Computed values

AgPb3BiTe5 (R3m), temperature: 600; self-consistent phonons (a learned potential corrected by r²SCAN+rVV10, on DFT's structure as the potential relaxed it when warm); vibrational entropy at 600 K from SCPH with an r2SCAN-corrected machine-learning potential: 706 J/(mol K)
Au2HgAs2 (Cmcm), temperature: 600; self-consistent phonons (a learned potential corrected by r²SCAN+rVV10, on DFT's structure as the potential relaxed it when warm); vibrational entropy at 600 K from SCPH with an r2SCAN-corrected machine-learning potential: 317.0 J/(mol K)